DFT results

Calculations on Cs<sub>3</sub>Te<sub>2</sub>OF<sub>10</sub> [#139] with r2SCAN yield a conventional cell volume (32 atoms) of 714.6 Å³. With r2SCAN+rVV10, we obtain for Zn7O6Cl2 [P-4m2] a conventional cell volume of 205.8 Å³ and a number of formula units Z of 1.